Computed values

B6NP5 [Pmm2] (under biaxial strain of +3% in the (001) plane, other dimensions fixed) was studied in DFT (PBEsol), where its calculated electronic band gap equals 0.74 eV. Within LDA+SOC, the Nb-Mn-Al compound NbMn4Al [F-43m] is found to have a calculated electronic band gap of 0.00 eV.